DFT results

DFT (LDA) predicts that the (100) surface plane of Sn2La4O (I4/mmm) (thickness t = 12.1 Å) has a workfunction of 2.9 eV.
DFT-r2SCAN gives the (013) surface plane of Al2La3 (Immm) a workfunction of 2.9 eV.